First-principles data

compound  symmetry  system  theory  remark  result
NaCaCdSb  F-43m  -  PBEsol+D3(BJ)  doubtful: the gap is so narrow that the bands may be inverted  directionally averaged hole effective mass (harmonic mean) 0.548 m0
rhombohedral Ag$_{3}$F$_{4}$  R$\bar{3}$m  -  HSE06  -  calculated energy gap for one spin direction 2.82 eV
monoclinic K$_{2}$AcLaS$_{4}$  P2/m  -  r2SCAN  -  directionally averaged hole effective mass (harmonic mean) 0.831 m0
HfZrO4  P21  Hf vacancy  r2SCAN with HSE06 band edges  further charges may be stable  (+/2+) charge transition level above the VBM 0.28 eV; (+/2+) charge transition level below the CBM 5.43 eV; (0/+) charge transition level above the VBM 1.14 eV; donor ionization energy (0/+) 4.57 eV; acceptor ionization energy (-/0) 1.51 eV; (-/0) charge transition level below the CBM 4.20 eV
cubic TiPdAuIn  F$\bar{4}$3m  -  r2SCAN  -  400–700 nm absorption cross section per volume of a sphere in water in the small-particle limit 11 μm²/μm³; 700–1350 nm absorption cross section per volume of a sphere in water in the small-particle limit 8.0 μm²/μm³
Ba3PdAl10O20  C2/m  -  r2SCAN  -  E above hull 0.0 meV per atom; cohesive energy 6.12 eV/atom; crystallographic density D$_{x}$ 4.35 g/cm^3
monoclinic Sc$_{8}$Ti$_{10}$N$_{21}$  Cm  -  r2SCAN  -  shear modulus G 145 GPa; Young's modulus (Y) 347 GPa
rhombohedral BaSnF6(10-10) covered by cubic GaP(100)  -  -  r2SCAN+rVV10 with HSE06 band edges  -  valence band step from BaSnF$_{6}$ to GaP 6.66 eV; conduction band step from BaSnF$_{6}$ to GaP 1.12 eV